Simulation summary

* AuMn₂Pt₉ [P4/mmm]: r²SCAN net magnetization 0.80 μB/atom